Calculated properties

Q: What does DFT-PBEsol give for InGaNAs (space group P3m1)?
A: The cell volume V (4 atoms) is 74.38 Å³.

Task: estimate the SevenNet-l3i5 (machine-learned potential) result for Pb3Sc2Cr2As2O5 (space group I4/mmm).
Answer: cell volume V (28 atoms) 467.1 Å³

Q: What does r2SCAN+D4 give for Pt2Al3 (space group P-3m1)?
A: The cell volume V (5 atoms) is 79.00 Å³.

Q: What does HSEsol give for LiNbO3-type zinc metatitanate?
A: The cell volume V (hexagonal axes) is 298.8 Å³ and the number of formula units Z is 6.

Task: estimate the PET-MAD-S 1.6+D3(BJ) (machine-learned potential) result for TiSi2O6 (space group C222).
Answer: cell volume V 278.8 Å³ and number of formula units Z 2

Task: estimate the DFT (r2SCAN) result for Cs2NpBr6 (space group Fm-3m) (remark: doubtful: the cell isn't fully relaxed).
Answer: cell volume V 1396 Å³ and number of formula units Z 4

Task: estimate the Stillinger-Weber (force field) result for ZnCd3Te3Se (space group R3m).
Answer: cell volume V (hexagonal axes) 741.1 Å³ and number of formula units Z 3

Task: estimate the AM05+U result for Cd5S2SeTe2 (space group I-4m2).
Answer: cell volume V 588.1 Å³ and number of atoms in the cell 20

Q: What does rSCAN give for cubic BaTiO3 (space group Pm-3m)?
A: The cell volume V is 63.97 Å³ and the number of formula units Z is 1.

Q: What does r2SCAN+rVV10 give for MgZrSe3 (space group R3c)?
A: The cell volume V (hexagonal axes) is 720.0 Å³ and the number of atoms in the cell is 30.

Q: What does DFT (r2SCAN) give for K2Mn(SO4)2·2H2O (space group P-1)?
A: The cell volume V is 449.2 Å³ and the number of formula units Z is 2.

Q: What does DFT (r2SCAN) give for Ti7Co16PbGe8 (space group Fm-3m)?
A: The cell volume V (Z = 4) is 1603 Å³ and the volume per atom is 12.52 Å³.

Q: What does HSEsol+SOC give for monoclinic Cu2SiS3?
A: The cell volume V is 413.0 Å³ and the number of formula units Z is 4.

Q: What does DFT-PBEsol give for Ti4Zn (space group I4/mmm)?
A: The cell volume V is 160.0 Å³ and the number of formula units Z is 2.

Q: What does Tersoff (force field) give for 2H-carborundum (space group P6_3mc)?
A: The cell volume V is 41.42 Å³ and the number of atoms in the cell is 4.

Q: What does DFT-PBE give for A15 V3Ge (space group Pm-3n)?
A: The cell volume V (8 atoms) is 108.2 Å³ and the volume per atom is 13.52 Å³.

Task: estimate the r2SCAN+rVV10 result for CoNiB2 (space group Amm2).
Answer: cell volume V (8 atoms) 61.66 Å³

Task: estimate the hybrid DFT (HSE06) result for AgGeP (space group R3m).
Answer: cell volume V (hexagonal axes) 201.6 Å³ and number of formula units Z 3

Task: estimate the optB86b-vdW result for half-Heusler ZrCoSb (space group F-43m).
Answer: cell volume V (12 atoms) 222.5 Å³

Q: What does DFT (r2SCAN) give for CrB2 (space group P63/mmc)?
A: The cell volume V is 84.84 Å³ and the number of formula units Z is 4.

Task: estimate the r2SCAN+rVV10 result for trimanganese silicide (space group I4/mmm).
Answer: cell volume V 95.28 Å³, number of formula units Z 2 and volume per atom 11.91 Å³

Q: What does r2SCAN+D3 give for elemental bromine (space group Fm-3m)?
A: The cell volume V (4 atoms) is 101.2 Å³.

Q: What does DFT (LDA) give for Li2SeO3 (space group Cc)?
A: The cell volume V is 258.6 Å³, the number of formula units Z is 4 and the volume per atom is 10.78 Å³.

Task: estimate the DFT (r2SCAN) result for VFe5S8 (space group Pm).
Answer: cell volume V (14 atoms) 217.0 Å³